Calculated properties

DFT (r2SCAN) run on CuAuSb2 (space group Amm2) finished: conventional cell volume (Z = 2) = 185.9 Å³